trigonal GeO2(10-10) on BaTiSi3O9(11-20)
functional: r2SCAN+rVV10
shortest nearest-neighbour distance across the interface: 1.59 Å

CoSn2(110) on Bi2OS2(001)
functional: r2SCAN+rVV10
shortest nearest-neighbour distance across the interface: 2.21 Å

Ti2N(110) on ZnTe(110)
functional: r2SCAN+rVV10
shortest nearest-neighbour distance across the interface: 2.59 Å
interface dipole potential: -0.81 eV

fcc Co(100) on Zr3GeO8(001)
functional: r2SCAN+rVV10
shortest nearest-neighbour distance across the interface: 2.01 Å
interface dipole potential: 0.06 eV

YRh2(100) on Bi2Ti4O11(100)
functional: r2SCAN+rVV10
shortest nearest-neighbour distance across the interface: 2.12 Å
interface dipole potential: -0.69 eV

Pm-3m VTc(100) on P42/mnm TiO2(100)
functional: r2SCAN+rVV10
shortest nearest-neighbour distance across the interface: 1.81 Å
interface dipole potential: -1.46 eV

Ag(100) on CaHI(001)
functional: r2SCAN+rVV10
shortest nearest-neighbour distance across the interface: 3.12 Å
interface dipole potential: 0.780 eV

bcc W(110) on In2Se3(10-10)
functional: r2SCAN+rVV10
shortest nearest-neighbour distance across the interface: 2.51 Å
interface dipole potential: 0.25 eV

Nb2GaC(0001) on MgS(100)
functional: r2SCAN+rVV10
shortest nearest-neighbour distance across the interface: 2.65 Å
interface dipole potential: 2.70 eV

Zr3Al3C5(0001) on PrOI(001)
functional: r2SCAN+rVV10
shortest nearest-neighbour distance across the interface: 3.03 Å
interface dipole potential: -0.36 eV

P213 PtAl(111) on F-43m BAs(111)B, fit 3
functional: r2SCAN+rVV10
shortest nearest-neighbour distance across the interface: 2.14 Å

F-43m InP(100) on I-4 Cu2ZnGeTe4(100), fit 2
functional: r2SCAN+rVV10
shortest nearest-neighbour distance across the interface: 2.23 Å